## MgPdNiIn in F-43m
DFT-PBEsol results
lowest optical-branch frequency at the BZ center (negative for an imaginary mode): 119.0 cm-1
total EPC strength λ: 0.319
electron MFP at room temperature: 14.03 nm

## MgAuIn in F-43m
DFT-PBEsol results
lowest optical-branch frequency at the BZ center (negative for an imaginary mode): 130.2 cm-1

## Cd6Zn in R-3
DFT-r2SCAN results
lowest optical-branch frequency at the BZ center (negative for an imaginary mode): 21.48 cm-1

## InAl2P3 in P3m1, external pressure of 3 GPa
DFT-PBEsol results
lowest optical-branch frequency at the BZ center (negative for an imaginary mode): 57.26 cm-1
κ_l,avg (300 K): 27.87 W m-1 K-1
basal-plane (⊥ c) lattice thermal conductivity at room temperature: 32.91 W m-1 K-1
c-axis lattice thermal conductivity at room temperature: 17.77 W m-1 K-1
mean phonon thermal conductivity κ_ph at room temperature, excluding phonon-isotope scattering: 27.92 W m-1 K-1